GdSbI₆ (C2, monoclinic) / r²SCAN+rVV10 / barrier to sliding 1.26 meV/Å² / barrier to sliding, at the harder gap if there are two 1.26 meV/Å²